First-principles data

* Fe2BaSb4O14 (space group C2/c): PBEsol volume of the unit cell 1211 Å³, number of atoms in the cell 84
* Ga5InTeSe5 (space group Cm): r2SCAN+D3(BJ) volume of the unit cell 634.5 Å³, number of formula units Z 2, volume per atom 26.44 Å³
* SnHfGeSiO8 (space group Pmmm): PBEsol volume of the unit cell (Z = 1) 127.5 Å³
* Au2MgSiSe4 (space group Pmn21): HSE06 volume of the unit cell 416.8 Å³, number of formula units Z 2, volume per atom 26.05 Å³
* InCa2PN4 (space group Pmn21): MACE-MPA-0 (machine-learned potential) volume of the unit cell 236.3 Å³, number of formula units Z 2
* Bi3O4Cl (space group C2/c): r2SCAN+D4 volume of the unit cell (Z = 4) 599.0 Å³, volume per atom 18.72 Å³
* Ba2Cu4Zn5 (space group C2/m): r2SCAN volume of the unit cell (Z = 2) 445.5 Å³
* Ti3ZrLu4O14 (space group R-3m): PBEsol volume of the unit cell (hexagonal axes, 66 atoms) 766.9 Å³, volume per atom 11.62 Å³
* Ga2Ag3Pt5 (space group P-6m2): revTPSS volume of the unit cell 334.8 Å³, number of formula units Z 2, volume per atom 16.74 Å³
* cubic Na3PSe4: PBE volume of the unit cell 402.7 Å³, number of formula units Z 2
* Ni2GeSi (space group P21/m): PBEsol volume of the unit cell (8 atoms) 99.83 Å³
* HfNi2Si2 (space group I4/mmm): HSE06 volume of the unit cell 133.6 Å³, number of formula units Z 2
* OsCaO3 (space group I4/mcm): PBE volume of the unit cell (Z = 4) 240.9 Å³
* Bi2GaIn (space group P-4m2): optB86b-vdW volume of the unit cell 142.5 Å³, number of formula units Z 1, volume per atom 35.63 Å³
* Al2Ta3C3Si2 (space group R3m): PET-OMAD-S (machine-learned potential) volume of the unit cell (hexagonal axes, Z = 3) 381.2 Å³
* AlMgSr (space group P4/nmm): HISS volume of the unit cell (6 atoms) 178.6 Å³
* RbPtSb (space group P213): r2SCAN volume of the unit cell (12 atoms) 371.3 Å³
* MnPtS4 (space group P2/m): r2SCAN+rVV10 (remark: not the ground state) volume of the unit cell (Z = 1) 113.0 Å³
* In2Pt (space group I4/mcm): r2SCAN volume of the unit cell (Z = 4) 245.4 Å³
* hcp Zr: rev-vdW-DF2 volume of the unit cell 45.74 Å³, number of atoms in the cell 2
* Ti2YN3 (space group I4/mmm): PBEsol volume of the unit cell (Z = 2) 132.2 Å³
* WTeSe (space group P63mc): r2SCAN+rVV10 volume of the unit cell (6 atoms) 138.3 Å³
* filled skutterudite Os4LaP12: PBE volume of the unit cell (34 atoms) 539.2 Å³, volume per atom 15.86 Å³
* La10Sn3Te3 (space group P-62m): r2SCAN volume of the unit cell (Z = 1) 534.4 Å³
* HgMgTe2 (space group Aem2): HSE06 volume of the unit cell (32 atoms) 1104 Å³
* Sc2ZnO4 (space group Fd-3m): HSEsol volume of the unit cell (56 atoms) 650.2 Å³
* AgAuZr2 (space group I4/mmm): PET-OMat-S (machine-learned potential) volume of the unit cell 157.3 Å³, number of formula units Z 2, volume per atom 19.66 Å³
* AuAg2GeSe4 (space group I-4): r2SCAN+rVV10 volume of the unit cell 401.3 Å³, number of atoms in the cell 16
* Fe2CoNi (space group P2/m): r2SCAN volume of the unit cell (Z = 3) 137.0 Å³
* BaCdSb2 (space group P4/nmm): PET-OMAD-S (machine-learned potential) volume of the unit cell 246.5 Å³, number of atoms in the cell 8
* Pt2NiTa (space group I4/mmm): r2SCAN volume of the unit cell 115.8 Å³, number of formula units Z 2
* Ga16ZnMg7Te16Se16 (space group C2): HSEsol volume of the unit cell 3129 Å³, number of atoms in the cell 112